Simulation summary

Cs5AgCl4 (I4/mmm); r2SCAN-L; cell volume V: 878.9 Å³; number of formula units Z: 2; volume per atom: 43.95 Å³
LaTaON2 (lanthanum tantalum oxynitride) (No. 69); DFT (r2SCAN); cell volume V: 525.2 Å³; number of formula units Z: 8; volume per atom: 13.13 Å³
ordered Sn0.125Ge0.875 (No. 25); DFT (LDA); cell volume V: 370.8 Å³; number of atoms in the cell: 16
AlIrFeTa (No. 216); hybrid DFT (HSE06); cell volume V (Z = 4): 226.8 Å³
V2Mg2IBr7 (No. 8); rVV10 (remark: not the ground state); cell volume V: 656.2 Å³; number of formula units Z: 2; volume per atom: 27.34 Å³
Bi2RuLiO6 (No. 146); DFT-PBEsol (remark: not the ground state); cell volume V (hexagonal axes): 370.3 Å³; number of formula units Z: 3; volume per atom: 12.34 Å³
IrZnCl6 (No. 5); r2SCAN+rVV10; cell volume V: 358.4 Å³; number of formula units Z: 2
Ga5AlSb5As (Pmm2); r2SCAN+rVV10; cell volume V (Z = 1): 329.9 Å³
B2 PdAl (Pm-3m); DFT-PBE; cell volume V (Z = 1): 29.10 Å³
SrAsP2 (No. 2); DFT-PBEsol; cell volume V (Z = 2): 182.2 Å³; volume per atom: 22.77 Å³
CoRhNi2Cu3 (P21/m); DFT (r2SCAN); cell volume V: 162.4 Å³; number of formula units Z: 2; volume per atom: 11.60 Å³
Ir2CrW (No. 139); DFT (r2SCAN); cell volume V (8 atoms): 113.4 Å³; volume per atom: 14.18 Å³
YNi2B2C (yttrium nickel borocarbide) (No. 139); DFT-PBE; cell volume V (12 atoms): 130.8 Å³
In2B2AlP5 (R3m); DFT-PBEsol; cell volume V (hexagonal axes, 30 atoms): 556.7 Å³
Sc2MoGa3 (R-3m); hybrid DFT (HSE06); cell volume V (hexagonal axes): 316.4 Å³; number of atoms in the cell: 18; volume per atom: 17.58 Å³
Ir3La (No. 166); DFT-PBE; cell volume V (hexagonal axes): 677.2 Å³; number of formula units Z: 9; volume per atom: 18.81 Å³
Zn2TiSi (No. 123); rSCAN; cell volume V: 56.08 Å³; number of formula units Z: 1
Cu2TiGe (No. 123); DFT-PBEsol; cell volume V: 53.35 Å³; number of atoms in the cell: 4
HgPbSe2 (No. 160); DFT (LDA); cell volume V (hexagonal axes, Z = 3): 367.5 Å³; volume per atom: 30.62 Å³
LiNbN2 (R-3m); SCAN; cell volume V (hexagonal axes, 12 atoms): 124.4 Å³
AgSr2O2Br (No. 166); DFT (r2SCAN); cell volume V (hexagonal axes, Z = 3): 419.0 Å³
In2Lu3N5 (No. 12); SevenNet-l3i5 (machine-learned potential); cell volume V (20 atoms): 264.9 Å³
AlGa2BSb4 (No. 111); PET-OMat-S (machine-learned potential); cell volume V (8 atoms): 215.3 Å³
Ni6CoMn (No. 123); MACE-MPA-0 (machine-learned potential); cell volume V (8 atoms): 89.79 Å³
TiHfMg2O6 (No. 225); DFT-PBEsol; cell volume V: 486.4 Å³; number of atoms in the cell: 40
Ni2Ti3Si3Ge (No. 8); DFT-PBEsol; cell volume V (18 atoms): 244.3 Å³; volume per atom: 13.57 Å³
AuInS (No. 67); DFT-PBE; cell volume V (12 atoms): 376.7 Å³
ordered In0.75Al0.25As (No. 156); r2SCAN+rVV10; cell volume V (8 atoms): 213.6 Å³
LiNaS (No. 216); PET-OMAD-S (machine-learned potential); cell volume V (12 atoms): 232.5 Å³
PdWNbZr (No. 71); hybrid DFT (HSE06); cell volume V (Z = 4): 275.7 Å³
Ni2Sr2GeSi (No. 99); MACE-MPA-0 (machine-learned potential) (remark: doubtful: it relaxed to a cell whose proportions differ from the given one's by over 8%); cell volume V: 137.4 Å³; number of formula units Z: 1
In2Sr4N (No. 141); DFT (r2SCAN); cell volume V (28 atoms): 841.7 Å³